Computed values

DFT-PBE predicts that Y2Hf5O13 (space group #1) has a cell volume (20 atoms) of 243.4 Å³. LAK gives TaRuIrRh (space group #47) a volume of the unit cell (Z = 1) of 60.45 Å³. DFT-r2SCAN gives BaAuGa2 (space group #63) a cell volume (Z = 4) of 396.9 Å³. DFT-HSE06 gives TaV2SiC4 (space group P3m1) a unit cell volume of 92.77 Å³ and a number of formula units Z of 1. DFT-PBEsol gives Ta4Nb4C7P (space group #44) a cell volume of 381.3 Å³ and a number of atoms in the cell of 32. PBE+U predicts that EuNi2Ge3 (space group #139) has a volume of the unit cell (Z = 4) of 425.5 Å³. DFT-r2SCAN predicts that RbGa2F7 (space group #65) has a cell volume of 252.6 Å³, a number of atoms in the cell of 20 and a volume per atom of 12.63 Å³. DFT-r2SCAN predicts that CuTaO3 (space group #167) has a volume of the unit cell (hexagonal axes) of 330.0 Å³ and a number of atoms in the cell of 30. DFT (LDA) gives WAl3 (space group #139) a cell volume V (Z = 2) of 116.7 Å³. HSE06+D3 predicts that rutile MgF2 (space group P42/mnm) has a unit cell volume (Z = 2) of 64.26 Å³ and a volume per atom of 10.71 Å³. DFT (LDA) predicts that Hf3ZrGe4Sb4 (space group I4mm) has a unit cell volume (24 atoms) of 478.9 Å³. WC gives Na3As (space group Pm-3m) a unit cell volume (4 atoms) of 177.0 Å³. DFT-r2SCAN gives Sc2RuPt (space group #225) a unit cell volume of 269.4 Å³ and a number of formula units Z of 4. HISS predicts that rock-salt HgS (space group Fm-3m) has a cell volume V (8 atoms) of 165.2 Å³. PET-OMAD-S (machine-learned potential) predicts that Zr2HfC3 (space group I4/mmm) has a unit cell volume (12 atoms) of 150.8 Å³. DFT-PBEsol gives MnPt6Ni (space group P4/mmm) a unit cell volume of 113.8 Å³ and a number of atoms in the cell of 8. optB88-vdW gives InBPSb (space group #160) a volume of the unit cell (hexagonal axes, Z = 3) of 273.4 Å³. DFT-r2SCAN predicts that In2S (space group #63) has a cell volume V (Z = 4) of 297.2 Å³ and a volume per atom of 24.76 Å³. r2SCAN+D3(BJ) gives CdAl2S4 (space group #166) a cell volume V (hexagonal axes, 21 atoms) of 446.6 Å³. PET-MAD-S 1.6+D3(BJ) (machine-learned potential) gives BaZnF2Cl2 (space group R-3m) a volume of the unit cell (hexagonal axes, Z = 3) of 416.8 Å³ and a volume per atom of 23.15 Å³. MACE-MPA-0 (machine-learned potential) predicts that Bi3Sb3Te8 (space group #12) has a conventional cell volume (Z = 2) of 987.3 Å³. PET-OMat-S (machine-learned potential) predicts that LaScAl2O6 (space group Imm2) has a unit cell volume (Z = 2) of 210.6 Å³. PET-MAD-S 1.6 (machine-learned potential) predicts that C49 TiSi2 (space group #63) has a unit cell volume (12 atoms) of 169.5 Å³. DFT-PBEsol gives HfZr3Nb4N4 (space group #107) a cell volume (24 atoms) of 337.0 Å³.